Computed values

RuAgCu2 in P3m1 by PET-OMAD-S (machine-learned potential) => c44 46.06 GPa, Hill-averaged Poisson ratio 0.365, v_L (polycrystal) 4.814 km s⁻¹, transverse elastic wave velocity in the polycrystal 2.222 km s⁻¹, Debye temperature Θ_D from the average sound velocity 314.2 K
AgAl3 in P-6m2 by PET-OMAD-S (machine-learned potential) => c44 20.95 GPa, Hill-averaged Poisson ratio 0.377, v_L (polycrystal) 5.099 km s⁻¹, transverse elastic wave velocity in the polycrystal 2.269 km s⁻¹, Debye temperature Θ_D from the average sound velocity 301.0 K